titanium orthosilicate (Pmn2₁) was studied in rigid-ion Morse (force field), where its unit-cell volume (12 atoms) equals 112.5 Å³.